Crystal & Space group & System & experimental value & Theory & Remark & Result \\
\hline
tetragonal MgAl$_2$Se$_4$ & I-42m & at 600 kelvin & - & r2SCAN+rVV10 & - & cubic anharmonicity of the forces at classical thermal amplitudes as a percentage of the harmonic term 25; 100 × τ$_{4ph}$⁻¹/τ$_{total}$⁻¹ for heat-carrying modes 16; percentage contribution of tunneling to thermal conductivity 3 \\
Mg2Ag3Zn3 & Pmmm & - & - & r²SCAN & - & calculated band gap 0.00 eV \\
Mn2N & P42/mnm & - & Mn2N (phase not stated): density 6.572 g/cm³ (X-ray density) & r²SCAN & - & calculated density 6.01 g/cm3; cohesive energy of the solid 4.24 eV/atom; total DOS at the Fermi energy 0.283 per eV per atom \\
MoNiAl2 & Fm-3m & +2% biaxial strain in the (001) plane & - & LDA & - & min. optical phonon freq. at Γ (imag. as negative) 172.2 cm-1 \\
amorphous Si36H35N29 at 2.274 g/cm³ & - & - & - & r2SCAN+rVV10 & a learned potential made the glass & Young's modulus E 102 GPa; average nearest-neighbor bond length 1.801 angstrom; ΔE$_{form}$ -0.532 eV/atom; pressure (p) 2.8 GPa \\
TaCr2 & Fd-3m & Cd substituting for Cr, 1 in 16 & - & AM05 & - & density of states N(E) averaged over approximately E$_F$ ± 0.4 eV 0.919 states/eV per atom \\
Tl2PtCl6 & Fm-3m & electrons & - & r2SCAN + SOC & - & 300 K Seebeck coefficient when doped to 1e+18 carriers per cubic centimeter -534 μV/K; 300 K Seebeck coefficient when doped to 1e+19 carriers per cubic centimeter -338 μV/K; 300 K Seebeck coefficient when doped to 1e+20 carriers per cubic centimeter -156 μV/K; 300 K Seebeck coefficient when doped to 1e+21 carriers per cubic centimeter -43 μV/K \\
α-VO(SO4) & P4/n & - & - & GW (G₀W₀@r2SCAN) & - & calculated minimum vertical gap between the valence and conduction bands 3.62 eV; calculated SOC-corrected band gap 3.55 eV; energy separation between the spin-up and spin-down valence band maxima 2.29 eV; separation of the spin-resolved conduction band edges E$_c$↑ and E$_c$↓ 0.61 eV; QP renormalization factor Z$_{VBM}$ 0.74; quasiparticle renormalization factor Z at the CBM 0.75 \\
orthorhombic CdHg$_2$S$_3$ & Imm2 & - & - & r2SCAN+rVV10 & - & formation enthalpy -0.45 eV/atom \\
orthorhombic AgPtAsS$_2$ & Cmc2$_1$ & - & - & HSE06 + SOC & - & Seebeck coefficient at zero doping and 600 K with 1/τ(E) ∝ DOS(E) -79 μV/K; Seebeck coefficient at zero doping and 900 K with 1/τ(E) ∝ DOS(E) 9 μV/K \\
trigonal BaRuO$_3$ & P3m1 & - & - & r²SCAN & - & energy above the hull (EAH) 27 meV per atom; cohesive energy of the solid 5.39 eV/atom; calculated density 6.50 g/cm3 \\
monoclinic Au$_2$PoS & Cm & - & - & r2SCAN+rVV10 & - & formation enthalpy -0.01 eV/atom \\
Al2Se3 & Cc & Al vacancy, site 4a at 0 0.08 0 & - & r2SCAN+rVV10 with HSE06 band edges & further charges may be stable & full width at half maximum of the emission band at 300 K for hole capture at charge -2 0.51 eV \\
orthorhombic MnFePt$_2$Ni$_4$ & Pmm2 & - & - & optPBE-vdW & - & density of states N(E) averaged over approximately E$_F$ ± 0.2 eV 0.818 states/eV per atom; spin polarisation in the vicinity of the Fermi level -26.92 %; highest spin moment of any atom 3.435 Bohr magnetons \\
Cs2ThBrCl5 & I4mm & - & - & r2SCAN+rVV10 & - & nearest-neighbour Th–Cl distance 2.68 angstrom; nearest-neighbour Th–Br distance 2.84 angstrom; nearest-neighbour Cs–Cl distance 3.77 angstrom \\
monoclinic Ag$_2$P$_2$O$_7$ & C2/c & - & - & r²SCAN & - & magnetization M 0.00 Bohr magnetons per atom \\
monoclinic Ge$_3$As$_2$Sb & C2/m & +3% (001) biaxial strain, out-of-plane dimension fixed & - & HSE06+D3 & - & calculated band gap 0.65 eV \\
HfSnSi2O7 & C2 & - & - & r²SCAN & signs depend on the cell's orientation & linear electrooptic coefficient r41 (ionic term) 11.4 pm/V; linear electrooptic coefficient r61 (ionic term) -9.90 pm/V; linear electrooptic coefficient r22 (ionic term) -4.86 pm/V; linear electrooptic coefficient r43 (ionic term) -2.14 pm/V; linear electrooptic coefficient r32 (ionic term) -1.99 pm/V; linear electrooptic coefficient r12 (ionic term) -2.39 pm/V \\
orthorhombic TiVC$_2$ & Pmmn & - & - & GGA-PBEsol & - & logarithmic average phonon frequency ω$_{log}$ 36.7 meV; defect-free London length λ$_L$ 51 nm; coherence length ξ of the defect-free superconductor 57 nm; superconducting gap variation over the Fermi surface 64 %; product λ⟨ω²⟩ of EPC constant and mean square phonon frequency 1391 meV² \\
tetragonal Ni$_5$Pd$_3$ & P4/mmm & - & - & r²SCAN & the magnetic order is undecided & highest magnetic moment on any atom 0.89 Bohr magnetons; magnetization 0.53 T; Fermi-level spin polarization magnitude 69 %; min(E$_{non}$-FM) − E$_{FM}$ 2 meV per magnetic atom \\
AgAlTe2 & I-42d & - & - & r2SCAN+rVV10 & - & d$_h$ 0.0 pC/N; maximum shear-mode piezoelectric charge coefficient 5.61 pC/N; maximum thickness-shear electromechanical coupling coefficient k² 0.9 % \\
zinc-blende ZnS & F-43m & Ag-on-Zn substitution neighboring a Cl-on-S substitution & - & HSE & - & defect magnetic moment μ in the q = +1 state 1 Bohr magnetons; defect magnetic moment μ in the q = 0 state 0 Bohr magnetons \\
P6$_3$/mmc Co (0001) on P6$_3$/mmc CuS (0001) & - & - & - & r2SCAN+rVV10 & - & work of separation 3.13 J/m2; d$_{min}$ (film–substrate) 2.11 angstrom; Φ(Co) − Φ(CuS) 1.34 eV \\
Ag2ZnSiTe4 & I-4 & temperature: 300, bands: hse06, carriers: electrons, doping: 19 & - & strained cells' levels (r2SCAN, without spin-orbit coupling) & - & deformation potential constant E$_1$ for electrons 5.7 eV \\